{"compound": "CsAlHf2S5O", "space_group": "Amm2, No. 38", "method": "DFT (PBE)", "cell volume V (20 atoms) [Å³]": 474.0}
{"compound": "SnSi5C6", "space_group": "P1, No. 1", "method": "DFT-LDA", "cell volume V (Z = 1) [Å³]": 135.4}